Computed values

Within r2SCAN meta-GGA, alpha-thorium tetrachloride is found to have a net moment per formula unit of 0.00 μB.